First-principles data

Within r²SCAN, beta-K$_{2}$SO$_{4}$ is found to have a volume of the unit cell (Z = 4) of 429.8 Å³ and a volume per atom of 15.35 Å³.